Computed values

- Sc₂NiZn (No. 225): DFT (PBEsol) frequency of the lowest Γ-point optical mode (negative values denote imaginary frequencies) 75.74 cm-1, electron-phonon coupling constant λ 0.435, average distance an electron travels between collisions at 300 K 4.123 nm
- NaMoGa₂F₆ (No. 225): SevenNet-0 (machine-learned potential) frequency of the lowest Γ-point optical mode (negative values denote imaginary frequencies) -106.0 cm-1